DFT results

Crystal, Space group, Functional, Result
NbSe4Tl3, "I-43m, cubic", r2SCAN meta-GGA, unit cell volume (Z = 2) 504.3 Å³; volume per atom 31.52 Å³
ZrTa7C4, Pm, HSEsol, unit cell volume 166.2 Å³; number of formula units Z 1